We ran PET-OMAD-S (machine-learned potential) on GeSc<sub>2</sub>Se<sub>2</sub>Te<sub>2</sub> [R-3m, no. 166] and found that its unit-cell volume (hexagonal axes) is 576.9 Å³ and its number of atoms in the cell is 21.